First-principles data

CuPdAsO (P4/nmm, #129) / MS-PBEl / volume of the unit cell 133.6 Å³ / number of formula units Z 2 / volume per atom 16.70 Å³
Sn₂GeO₆ (P321, #150) / r²SCAN / cell volume (Z = 3) 296.5 Å³
Ba2IrN6 (Fm-3m) / r²SCAN / unit cell volume (36 atoms) 545.8 Å³ / volume per atom 15.16 Å³
Rb2CaPbO4 (C2/m) / r²SCAN / unit cell volume 268.8 Å³ / number of atoms in the cell 16
H3IO2 (P1) / PBE+D3 / unit cell volume (Z = 3) 255.8 Å³ / volume per atom 14.21 Å³
Mo₆TlS₈ (R3̄, #148) / r²SCAN / volume of the conventional unit cell (hexagonal axes) 881.5 Å³ / number of atoms in the cell 45 / volume per atom 19.59 Å³
Bi₂Te₃ (bismuth(III) telluride) (R3̄m, #166) / PET-MAD-S 1.6+D3(BJ) (machine-learned potential) / cell volume (hexagonal axes, 15 atoms) 525.1 Å³ / volume per atom 35.01 Å³
BiBr (bismuth(I) bromide) (C2/m, #12) / PET-MAD-S 1.6+D3(BJ) (machine-learned potential) / conventional cell volume 567.0 Å³ / number of atoms in the cell 16 / volume per atom 35.44 Å³
B2 CuSc (Pm3̄m, #221) / AM05 / unit cell volume (2 atoms) 33.22 Å³ / volume per atom 16.61 Å³
RuNbZrC (P6̄m2, #187) / r2SCAN-L / unit cell volume (8 atoms) 117.9 Å³
GaCoFeV (F4̄3m, #216) / r²SCAN / volume of the conventional unit cell 189.8 Å³ / number of atoms in the cell 16
MgHf (Cmcm, #63) / PET-OMAD-S (machine-learned potential) / volume of the conventional unit cell 171.8 Å³ / number of formula units Z 4